First-principles data

Compound; Space group; Functional; Remark; Result
Al; Fm-3m; rSCAN; doubtful; density of states within about 0.4 eV of the Fermi level 0.348 states/eV per atom
CdPbTe2; No. 19; r²SCAN+rVV10; -; volume 33.4 Å³/atom